DFT results

C16H16CuN4O8 in P-1; r²SCAN+rVV10; site moments (Cu) 0.70 μB
CoMn3O8 in R-3m; r²SCAN+U+rVV10; site moments (Co) 1.19 μB; site moments (Mn) 2.69 μB
La3ScMg4 in P4/mmm; r2SCAN meta-GGA; site moments (Sc) 0.04 μB
ScRuZn in Imma; r2SCAN meta-GGA; site moments (Sc) -0.03 μB; site moments (Ru) 0.46 μB
TiNi6Ga in P4/mmm; r2SCAN meta-GGA; site moments (Ti) -0.08 μB
PuMgBe2H8 in P-3; r2SCAN meta-GGA; site moments (Pu) 4.96 μB
CrCo14Ni in P4/mmm; r2SCAN meta-GGA; site moments (Cr) -2.81 μB; site moments (Ni) 0.80 μB
CsMgMn2I8 in R-3; r²SCAN+U+rVV10; site moments (Mn) 4.44 μB
Eu2Co(BO3)2 in C2/m; r²SCAN+U; site moments (Eu) 6.65 μB; site moments (Co) -2.38 μB
Na2FeGeS4 in I-4; r2SCAN meta-GGA; site moments (Fe) 3.30 μB; site moments (S) 0.06 μB
Cs2KSb2 in C2/c; r²SCAN+rVV10; site moments (Cs) 0.03 μB; site moments (Sb) 0.15 μB
NiRh2Pt in I-4m2; r2SCAN meta-GGA; site moments (Ni) 0.95 μB; site moments (Pt) 0.16 μB
CrRh6Pt in P4/mmm; r2SCAN meta-GGA; site moments (Cr) 2.60 μB; site moments (Pt) -0.29 μB
Sc5Ga2Sb in I4/mcm; r2SCAN meta-GGA; site moments (Sb) -0.04 μB
AgMnTe2 in Ibam; r²SCAN+rVV10; site moments (Mn) 4.04 μB; site moments (Te) -0.10 μB
CsRb2CuCl5 in Ibam; r²SCAN+rVV10; site moments (Cu) 0.60 μB
In2V2O7 in Fd-3m; r²SCAN+U; site moments (V) 0.82 μB
ordered V3Sn0.5Si0.5 in Pm-3; r2SCAN meta-GGA; site moments (V) 0.17 μB
Rb2CdCrCl6 in I4/mmm; r²SCAN+U+rVV10; site moments (Cr) 3.44 μB
Fe2Pd6Ga in C2/m; r2SCAN meta-GGA; site moments (Fe) 3.33 μB
PdCr2Se4 in Fd-3m; r2SCAN meta-GGA; site moments (Pd) -0.34 μB; site moments (Cr) 2.85 μB; site moments (Se) -0.16 μB
Ni15PtGe4 in P4/mmm; r2SCAN meta-GGA; site moments (Pt) 0.34 μB
RbTl3Cr2Cl9 in P-3m1; r²SCAN+U+rVV10; site moments (Cr) 3.08 μB
NaVP2Se6 in C2; r²SCAN+rVV10; site moments (V) 1.81 μB